Computed values

tetragonal Sr2MgRuSi2 (P4/nmm) was studied in GGA-PBEsol, where its magnetic moment equals 0.00 μB/formula unit. AgIr3Ni2 (P3m1) was studied in r²SCAN (remark: another spin order may be lower), where its magnetic moment equals 1.88 μB per formula unit. HfAl (P4/mmm) was studied in r²SCAN, where its total magnetic moment equals 0.00 μB per formula unit. Within r2SCAN+rVV10, rhombohedral Mg3Cd4TeS6 (R3) is found to have a net magnetic moment of 0.00 μB per formula unit. trigonal LiCu2Mn6Te9 (P3m1) was studied in r²SCAN (remark: the magnetic order is undecided), where its net moment equals 9.09 μB/formula unit. Li2NdAlO4 (I-42m) was studied in HSE (remark: 4f moments left out), where its total magnetic moment per formula unit equals 0.00 μB. Within revTPSS, hexagonal Ta3VC2 (P6_3/mmc) (remark: another spin order may be lower) is found to have a total magnetic moment of 1.67 μB per formula unit. IrAu3Zn4 (Im-3m) was studied in r²SCAN, where its magnetic moment equals 0.00 μB/formula unit. wurtzite zinc sulfide was studied in r²SCAN, where its net moment per formula unit equals 0.00 μB. Within r²SCAN, RuCo2Ni (P-6m2) (remark: another spin order may be lower) is found to have a net magnetic moment of 4.69 μB/formula unit. Within GGA-PBEsol, rhombohedral Zn2PbMnO6 (R3) (remark: another spin order may be lower) is found to have a net moment per formula unit of 3.0 μB. Within r2SCAN+rVV10, Li6AlSb3 (Imm2) is found to have a total magnetic moment of 0.00 μB per formula unit. cubic Co2FeSi (Fm-3m) was studied in r2SCAN+D4, where its total magnetic moment equals 5.98 μB per formula unit. rhombohedral YAg3Te3 (R-3) was studied in r2SCAN+rVV10, where its total spin moment equals 0.00 μB/formula unit. Within r²SCAN, monoclinic Rb2Be2MnS4 (C2/c) is found to have a net moment per formula unit of 0.00 μB. orthorhombic Pb2Te2O7 (Ima2) was studied in r2SCANh, where its net magnetisation per formula unit equals 0.00 μ_B.